First-principles data

Compound	Symmetry	Theory	Result
α-Cu₃V₂O₈	P1̄	r2SCAN	rms displacement at 298 K (O, a) 0.101 Å; rms displacement at 298 K (O, b) 0.125 Å; rms displacement at 298 K (O, c) 0.105 Å
strontium manganese nitride SrMnN₂	P2₁/c	r2SCAN	rms displacement at 298 K (N, a) 0.120 Å; rms displacement at 298 K (N, b) 0.107 Å; rms displacement at 298 K (N, c) 0.106 Å
magnesium gallium fluoride MgGaF₅	C222₁	r2SCAN	rms displacement at 298 K (F, a) 0.096 Å; rms displacement at 298 K (F, b) 0.092 Å; rms displacement at 298 K (F, c) 0.096 Å
zirconium gallium carbide Zr₄GaC₂	Cmcm	r2SCAN	rms displacement at 298 K (Zr, a) 0.059 Å; rms displacement at 298 K (Zr, b) 0.060 Å; rms displacement at 298 K (Zr, c) 0.060 Å; rms displacement at 298 K (Ga, a) 0.072 Å; rms displacement at 298 K (Ga, b) 0.071 Å; rms displacement at 298 K (Ga, c) 0.077 Å
RbP₄N₇	Pnma	r2SCAN	rms displacement at 298 K (Rb, a) 0.104 Å; rms displacement at 298 K (Rb, b) 0.098 Å; rms displacement at 298 K (Rb, c) 0.102 Å; rms displacement at 298 K (P, a) 0.055 Å; rms displacement at 298 K (P, b) 0.054 Å; rms displacement at 298 K (P, c) 0.052 Å
GaMoO3	C2/c	r2SCAN+U	rms displacement at 298 K (Ga, a) 0.068 Å; rms displacement at 298 K (Ga, b) 0.076 Å; rms displacement at 298 K (Ga, c) 0.076 Å; rms displacement at 298 K (Mo, a) 0.067 Å; rms displacement at 298 K (Mo, b) 0.069 Å; rms displacement at 298 K (Mo, c) 0.066 Å
Ba3Al4O9	P-1	r2SCAN	rms displacement at 298 K (Ba, a) 0.091 Å; rms displacement at 298 K (Ba, b) 0.094 Å; rms displacement at 298 K (Ba, c) 0.095 Å; rms displacement at 298 K (Al, a) 0.080 Å; rms displacement at 298 K (Al, b) 0.076 Å; rms displacement at 298 K (Al, c) 0.078 Å
strontium iron ruthenium oxide Sr₄FeRuO₈	Cmmm	r2SCAN+U	rms displacement at 298 K (Sr, a) 0.087 Å; rms displacement at 298 K (Sr, b) 0.067 Å; rms displacement at 298 K (Sr, c) 0.088 Å; rms displacement at 298 K (Fe, a) 0.059 Å; rms displacement at 298 K (Fe, b) 0.072 Å; rms displacement at 298 K (Fe, c) 0.059 Å
KNaGdTaO₅	P4/nmm	r2SCAN	rms displacement at 298 K (K, c) 0.219 Å; rms displacement at 298 K (K, perpendicular to c) 0.122 Å; rms displacement at 298 K (Na, c) 0.093 Å; rms displacement at 298 K (Na, perpendicular to c) 0.092 Å; rms displacement at 298 K (Gd, c) 0.088 Å; rms displacement at 298 K (Gd, perpendicular to c) 0.071 Å
Sr2CaWO6	P21/c	r2SCAN	rms displacement at 298 K (W, a) 0.059 Å; rms displacement at 298 K (W, b) 0.059 Å; rms displacement at 298 K (W, c) 0.059 Å; rms displacement at 298 K (O, a) 0.092 Å; rms displacement at 298 K (O, b) 0.094 Å; rms displacement at 298 K (O, c) 0.094 Å
gold fluoride Au₃F₈	P2₁/c	r2SCAN+rVV10	rms displacement at 298 K (Au, a) 0.119 Å; rms displacement at 298 K (Au, b) 0.105 Å; rms displacement at 298 K (Au, c) 0.119 Å; rms displacement at 298 K (F, a) 0.156 Å; rms displacement at 298 K (F, b) 0.138 Å; rms displacement at 298 K (F, c) 0.156 Å
silver mercury indium telluride Ag₃Hg₂In₃Te₈	P4̄	r2SCAN+rVV10	rms displacement at 298 K (Te, c) 0.146 Å; rms displacement at 298 K (Te, perpendicular to c) 0.140 Å